Simulation summary

crystal; space group; functional; result
Sr2PtAl; R3m; r2SCAN; "unit cell volume (hexagonal axes) 408.8 Å³; number of atoms in the cell 12; volume per atom 34.07 Å³"
MnAu2; I4/mmm, tetragonal; revPBE; "unit cell volume 104.7 Å³; number of atoms in the cell 6"
Cr4Co2CAs; P-3m1, trigonal; r2SCAN; "unit cell volume 87.82 Å³; number of formula units Z 1"
Ca3HfZr2Bi6; C2/m, monoclinic; PBEsol; "conventional cell volume 691.7 Å³; number of atoms in the cell 24"